Compound & Theory & Remark & Electronic dielectric constant & εs \\
\hline
amorphous In69Sn19W7Mg5 oxide & r2SCAN+rVV10 & a learned potential made the glass & 4.31 & 14.9 \\
amorphous Sn51Zn18In17Ga14 oxide & r2SCAN+rVV10 & a learned potential made the glass & 4.26 & 14.9 \\
glassy In–Ge–Zr–O (26.4 at.% In, 9.1 at.% Ge, 2.3 at.% Zr and 62.3 at.% O) & r2SCAN+rVV10 & a learned potential made the glass & 4.13 & 14.9 \\
glassy La–Zr–O–N (22.9 at.% La, 15.3 at.% Zr, 55.6 at.% O and 6.2 at.% N) & r2SCAN+rVV10 & a learned potential made the glass & 4.68 & 26.7 \\
glassy AsSbSeS (atomic ratio As:Sb:Se:S = 20:22:26:32) & r2SCAN+rVV10 & a learned potential made the glass & 9.01 & 23.0 \\
amorphous La84Al16 oxide & r2SCAN+rVV10 & a learned potential made the glass & 4.04 & 24.1 \\
glassy Zn–Sn–In–O (23.2 at.% Zn, 12.6 at.% Sn, 6.3 at.% In and 57.9 at.% O) & r2SCAN+rVV10 & a learned potential made the glass & 4.30 & 14.3 \\
glassy La–Mg–O–N (32.7 at.% La, 10.9 at.% Mg, 49 at.% O and 7.3 at.% N) & r2SCAN+rVV10 & a learned potential made the glass & 4.51 & 26.2 \\
amorphous Ti54Nb26Bi20 oxide & r2SCAN+rVV10 & a learned potential made the glass & 5.32 & 31.8 \\
glassy Si–Y–B–O–N (21.5 at.% Si, 16 at.% Y, 2.4 at.% B, 39.1 at.% O and 21 at.% N) & r2SCAN+rVV10 & a learned potential made the glass & 3.56 & 12.0 \\
amorphous Ta72Si28 oxide & r2SCAN+rVV10 & a learned potential made the glass & 3.57 & 12.8 \\
glassy La–Al–Zr–Hf–O (29 at.% La, 5.9 at.% Al, 2.3 at.% Zr, 2 at.% Hf and 60.9 at.% O) & r2SCAN+rVV10 & a learned potential made the glass & 4.14 & 26.6 \\
amorphous Hf53Al39Nb8 oxide & r2SCAN+rVV10 & a learned potential made the glass & 3.87 & 15.2 \\
amorphous Al76Zr19Ti5 oxide & r2SCAN+rVV10 & a learned potential made the glass & 3.34 & 11.7 \\
glassy Hf–Al–O (26.4 at.% Hf, 8.3 at.% Al and 65.3 at.% O) & r2SCAN+rVV10 & a learned potential made the glass & 4.05 & 16.1 \\
amorphous Pb45Nb27Hf20Bi8 oxide & r2SCAN+rVV10 & a learned potential made the glass & 4.90 & 26.4 \\
glassy Si–Ca–O (29.8 at.% Si, 5.3 at.% Ca and 64.9 at.% O) & r2SCAN+rVV10 & a learned potential made the glass & 2.29 & 5.49 \\
glassy Zn–Ga–Si–Ge–O (21.1 at.% Zn, 11.4 at.% Ga, 7.2 at.% Si, 2.5 at.% Ge and 57.7 at.% O) & r2SCAN+rVV10 & a learned potential made the glass & 3.39 & 10.5 \\
glassy Hf–Y–O–N (19.8 at.% Hf, 17.5 at.% Y, 56.4 at.% O and 6.3 at.% N) & r2SCAN+rVV10 & a learned potential made the glass & 4.41 & 21.6 \\
amorphous La81Si19 oxide & r2SCAN+rVV10 & a learned potential made the glass & 3.97 & 24.0 \\
glassy Al–Na–Si–O (18.3 at.% Al, 12.3 at.% Na, 11.9 at.% Si and 57.4 at.% O) & r2SCAN+rVV10 & a learned potential made the glass & 2.35 & 6.91 \\
glassy Si–B–Zr–O (26.2 at.% Si, 4.1 at.% B, 3.7 at.% Zr and 66 at.% O) & r2SCAN+rVV10 & a learned potential made the glass & 2.38 & 4.83 \\
glassy AsTeSe (atomic ratio As:Te:Se = 50:16:34) & r2SCAN+rVV10 & a learned potential made the glass & 10.8 & 15.1 \\
glassy Zn–Sn–Hf–O (36.4 at.% Zn, 5.5 at.% Sn, 3.6 at.% Hf and 54.5 at.% O) & r2SCAN+rVV10 & a learned potential made the glass & 4.22 & 14.9 \\